NbW₃VC₅ [P3m1] by r2SCAN -> volume of the conventional unit cell 104.1 Å³, number of atoms in the cell 10
Ni(ClO₄)₂ [R3̄] by r²SCAN+U -> volume of the conventional unit cell (hexagonal axes) 439.2 Å³, number of formula units Z 3
BeTaSi [P6₃/mmc] by LDA -> volume of the conventional unit cell (Z = 2) 74.07 Å³
orthorhombic Bi2Se3 [Pnma] by r²SCAN+rVV10 -> volume of the conventional unit cell (Z = 4) 569.0 Å³, volume per atom 28.45 Å³
Cu₂HgPbS₃Se [Cm] by r2SCAN -> volume of the conventional unit cell (Z = 2) 368.1 Å³, volume per atom 23.01 Å³
Au3Cu [Pmmn] by r2SCAN -> volume of the conventional unit cell (8 atoms) 129.4 Å³
Ge₂TeSe [R3̄m] by HSE06 -> volume of the conventional unit cell (hexagonal axes, 12 atoms) 290.8 Å³, volume per atom 24.23 Å³
chalcopyrite CuGaSe₂ [I4̄2d] by PET-OMat-S (machine-learned potential) -> volume of the conventional unit cell 361.9 Å³, number of atoms in the cell 16